Computed values

Q: What does SOGGA give for rhombohedral CrO2V (space group R-3m) (remark: not the ground state)?
A: The net magnetic moment is 2.95 μB per formula unit.